When MnHf5N6 (C2/m) is calculated with r²SCAN, the energy above the convex hull is 30 meV per atom, the E_coh per atom is 7.02 eV atom⁻¹, the DOS at EF is 0.26 per eV per atom, the bare electronic specific heat coefficient γ is 7.4 mJ/(mol K²), the D_calc is 12.43 g/cm3 and the spin-orbit-corrected formation energy per atom is -1.704 eV atom⁻¹.

When Ga2Te2S (Cc) is calculated with r2SCAN+rVV10, the heat capacity Cv at 50 K is 48.0 J/(mol K), the heat capacity Cv at 100 K is 84.0 J/(mol K), the heat capacity Cv at 200 K is 109.5 J/(mol K), the heat capacity Cv at 298 K is 117.0 J/(mol K), the heat capacity Cv at 600 K is 122.5 J/(mol K) and the heat capacity Cv at 1000 K is 124.0 J/(mol K).

We ran r²SCAN on RhSbTe (P2_13) and found that its heat capacity Cv at 50 K is 21.0 J/(mol K), its heat capacity Cv at 100 K is 49.8 J/(mol K), its heat capacity Cv at 200 K is 66.9 J/(mol K), its heat capacity Cv at 298 K is 71.1 J/(mol K), its heat capacity Cv at 600 K is 73.8 J/(mol K) and its heat capacity Cv at 1000 K is 74.4 J/(mol K).

We ran r²SCAN on GeS2 (I-42d) and found that its entropy of lattice vibrations at 50 K is 9.9 J/(mol K), its entropy of lattice vibrations at 100 K is 28.5 J/(mol K), its entropy of lattice vibrations at 200 K is 61.2 J/(mol K), its entropy of lattice vibrations at 298 K is 85.8 J/(mol K), its entropy of lattice vibrations at 600 K is 134.4 J/(mol K) and its entropy of lattice vibrations at 1000 K is 171.9 J/(mol K). In experiments on GeS2 (phase not stated), the standard entropy is 87.446 J/(mol K) (298.15 K).

We ran r²SCAN on LiCaAs (Pnma) and found that its entropy of lattice vibrations at 50 K is 6.0 J/(mol K), its entropy of lattice vibrations at 100 K is 24.9 J/(mol K), its entropy of lattice vibrations at 200 K is 60.0 J/(mol K), its entropy of lattice vibrations at 298 K is 85.5 J/(mol K), its entropy of lattice vibrations at 600 K is 135.0 J/(mol K) and its entropy of lattice vibrations at 1000 K is 172.5 J/(mol K).

We ran PBEsol+DMFT on ZrNbRuN3 (P6_322) and found that its γ is 8.790 mJ/(mol K²).

When KCuF3 (P4/mbm) is calculated with r²SCAN, the heat capacity Cv at 50 K is 28.0 J/(mol K), the heat capacity Cv at 100 K is 66.0 J/(mol K), the heat capacity Cv at 200 K is 99.0 J/(mol K), the heat capacity Cv at 298 K is 111.0 J/(mol K), the heat capacity Cv at 600 K is 121.0 J/(mol K) and the heat capacity Cv at 1000 K is 123.5 J/(mol K).

When PdAuGa4 (P4/mmm) is calculated with r²SCAN, the energy above the convex hull is 3 meV per atom, the E_coh per atom is 3.49 eV atom⁻¹, the DOS at EF is 0.35 per eV per atom, the bare electronic specific heat coefficient γ is 4.92 mJ/(mol K²), the D_calc is 8.93 g/cm3 and the spin-orbit-corrected formation energy per atom is -0.351 eV atom⁻¹.

When YMgPtAg (F-43m) is calculated with r²SCAN, the energy above the convex hull is 82 meV per atom, the E_coh per atom is 4.29 eV atom⁻¹, the DOS at EF is 0.60 per eV per atom, the bare electronic specific heat coefficient γ is 5.68 mJ/(mol K²), the D_calc is 8.76 g/cm3 and the spin-orbit-corrected formation energy per atom is -0.684 eV atom⁻¹.

We ran r²SCAN on La3Rh7Zn2 (R-3m) and found that its energy above the convex hull is 0.0 meV per atom, its E_coh per atom is 5.08 eV atom⁻¹, its DOS at EF is 0.45 per eV per atom, its bare electronic specific heat coefficient γ is 12.6 mJ/(mol K²) and its D_calc is 9.79 g/cm3.

We ran r²SCAN on Zr2Co6B (Fm-3m) and found that its energy above the convex hull is 87 meV per atom, its E_coh per atom is 5.35 eV atom⁻¹, its DOS at EF is 0.36 per eV per atom, its bare electronic specific heat coefficient γ is 7.56 mJ/(mol K²) and its D_calc is 8.54 g/cm3.

When ScTi2Ni4Ge4 (Immm) is calculated with r²SCAN, the energy above the convex hull is 29 meV per atom, the E_coh per atom is 4.99 eV atom⁻¹, the DOS at EF is 0.65 per eV per atom, the bare electronic specific heat coefficient γ is 16.8 mJ/(mol K²) and the D_calc is 7.15 g/cm3.

When LaNi2B2C (I4/mmm) is calculated with r²SCAN, the entropy of lattice vibrations at 50 K is 7.8 J/(mol K), the entropy of lattice vibrations at 100 K is 33.6 J/(mol K), the entropy of lattice vibrations at 200 K is 85.8 J/(mol K), the entropy of lattice vibrations at 298 K is 128.4 J/(mol K), the entropy of lattice vibrations at 600 K is 217.8 J/(mol K) and the entropy of lattice vibrations at 1000 K is 289.8 J/(mol K).

When Sc4NiIr2Zn (R-3m) is calculated with r²SCAN, the energy above the convex hull is 5 meV per atom, the E_coh per atom is 5.36 eV atom⁻¹, the DOS at EF is 0.59 per eV per atom, the bare electronic specific heat coefficient γ is 11.04 mJ/(mol K²), the D_calc is 8.53 g/cm3 and the spin-orbit-corrected formation energy per atom is -0.796 eV atom⁻¹.

We ran r²SCAN on AgMnCr4S8 (F-43m) and found that its heat capacity Cv at 50 K is 57 J/(mol K), its heat capacity Cv at 100 K is 161 J/(mol K), its heat capacity Cv at 200 K is 274 J/(mol K), its heat capacity Cv at 298 K is 312 J/(mol K), its heat capacity Cv at 600 K is 339 J/(mol K) and its heat capacity Cv at 1000 K is 346 J/(mol K).

When IrPd (R-3m) is calculated with PBEsol+DMFT, the γ is 5.840 mJ/(mol K²).

When V3Te2Se4 (Cm) (-2% uniaxial strain along [010]) is calculated with PBEsol+DMFT, the γ is 18.936 mJ/(mol K²).

When MgFe2O4 (Cmcm) is calculated with r2SCAN+U, the heat capacity Cv at 50 K is 12.6 J/(mol K), the heat capacity Cv at 100 K is 46.2 J/(mol K), the heat capacity Cv at 200 K is 105.0 J/(mol K), the heat capacity Cv at 298 K is 135.1 J/(mol K), the heat capacity Cv at 600 K is 163.1 J/(mol K) and the heat capacity Cv at 1000 K is 170.1 J/(mol K). When MgFe2O4 (magnesioferrite, Fd-3m) is measured, the heat capacity is 137.78 J/(mol K) (298 K).

We ran r²SCAN on Y4MgZn5 (P4/mmm) and found that its energy above the convex hull is 61 meV per atom, its E_coh per atom is 2.88 eV atom⁻¹, its DOS at EF is 0.73 per eV per atom, its bare electronic specific heat coefficient γ is 17.1 mJ/(mol K²) and its D_calc is 5.43 g/cm3.

We ran r2SCAN+rVV10 on ordered BaTe0.5Se0.5 (R-3m) and found that its heat capacity Cv at 50 K is 29.6 J/(mol K), its heat capacity Cv at 100 K is 43.2 J/(mol K), its heat capacity Cv at 200 K is 48.0 J/(mol K), its heat capacity Cv at 298 K is 49.0 J/(mol K), its heat capacity Cv at 600 K is 49.6 J/(mol K) and its heat capacity Cv at 1000 K is 49.8 J/(mol K).

When V6AlSn (Pm-3) is calculated with r²SCAN, the energy above the convex hull is 59 meV per atom, the E_coh per atom is 4.51 eV atom⁻¹, the DOS at EF is 0.81 per eV per atom, the bare electronic specific heat coefficient γ is 15.28 mJ/(mol K²), the D_calc is 6.22 g/cm3 and the spin-orbit-corrected formation energy per atom is -0.153 eV atom⁻¹.

We ran r2SCAN+rVV10 on amorphous Zn32Al25In25Zr18 oxide (remark: a learned potential made the glass) and found that its vibrational entropy at 300 K is 2.41 k_B per atom and its ZPE is 68.6 meV per atom.

When Ca2Pt2Cu (C2/c) is calculated with r²SCAN, the energy above the convex hull is 27 meV per atom, the E_coh per atom is 4.69 eV atom⁻¹, the DOS at EF is 0.32 per eV per atom, the bare electronic specific heat coefficient γ is 3.80 mJ/(mol K²), the D_calc is 8.71 g/cm3 and the spin-orbit-corrected formation energy per atom is -0.770 eV atom⁻¹.

We ran r²SCAN on HfNiSi2 (Immm) and found that its energy above the convex hull is 31 meV per atom, its E_coh per atom is 5.77 eV atom⁻¹, its DOS at EF is 0.46 per eV per atom, its bare electronic specific heat coefficient γ is 4.36 mJ/(mol K²), its D_calc is 8.70 g/cm3 and its spin-orbit-corrected formation energy per atom is -0.679 eV atom⁻¹.

We ran r²SCAN on Sm9Sb5O5 (P4/n) (remark: 4f levels left out) and found that its DOS at EF is 0.24 per eV per atom, its bare electronic specific heat coefficient γ is 10.8 mJ/(mol K²), its D_calc is 7.38 g/cm3 and its electronic density of states N(EF) with SO coupling is 0.25 per eV per atom.

We ran LDA on Ca2PI (R-3m) and found that its entropy at 298.15 K is 140.04 J/(mol K).

When Ca2MgPAs (Cmc21) is calculated with r²SCAN, the lowest optical-branch frequency at the BZ center (negative for an imaginary mode) is 99.86 1/cm, the orientation-averaged linear thermal expansion coefficient αL(300 K) is 12.36 ×10⁻⁶ K⁻¹, the thermodynamic Grüneisen parameter γth at 300 K is 1.197, the molar heat capacity at constant pressure and 300 K is 116.60 J/(mol K) and the entropy at 298.15 K is 149.15 J/(mol K).

When La2Ir (P-3m1) is calculated with r2SCAN+rVV10, the energy above the convex hull is 53 meV per atom, the E_coh per atom is 5.94 eV atom⁻¹, the DOS at EF is 0.80 per eV per atom, the bare electronic specific heat coefficient γ is 5.67 mJ/(mol K²), the D_calc is 7.55 g/cm3 and the spin-orbit-corrected formation energy per atom is -0.562 eV atom⁻¹.

When V3PdN (Pm-3m) is calculated with r²SCAN, the energy above the convex hull is 29 meV per atom, the E_coh per atom is 5.31 eV atom⁻¹, the DOS at EF is 0.34 per eV per atom, the bare electronic specific heat coefficient γ is 4.05 mJ/(mol K²) and the D_calc is 7.39 g/cm3.

We ran PET-OMAD-S (machine-learned potential) on BaAs2P (C2/m) and found that its lowest optical-branch frequency at the BZ center (negative for an imaginary mode) is 53.20 1/cm, its orientation-averaged linear thermal expansion coefficient αL(300 K) is 14.43 ×10⁻⁶ K⁻¹, its thermodynamic Grüneisen parameter γth at 300 K is 1.145, its molar heat capacity at constant pressure and 300 K is 94.96 J/(mol K) and its entropy at 298.15 K is 151.52 J/(mol K).

When Ti3SnO (Cmcm) is calculated with r²SCAN, the energy above the convex hull is 59 meV per atom, the E_coh per atom is 5.34 eV atom⁻¹, the DOS at EF is 0.69 per eV per atom, the bare electronic specific heat coefficient γ is 8.15 mJ/(mol K²), the D_calc is 6.24 g/cm3 and the spin-orbit-corrected formation energy per atom is -1.308 eV atom⁻¹.

We ran PET-OMat, harmonic, at constant volume, on a structure that the potential relaxed and DFT didn't on CrRuTe3 (Pmn21) and found that its constant-volume heat capacity CV at 298 K (MLIP, harmonic approximation) is 119.5 J/(mol K).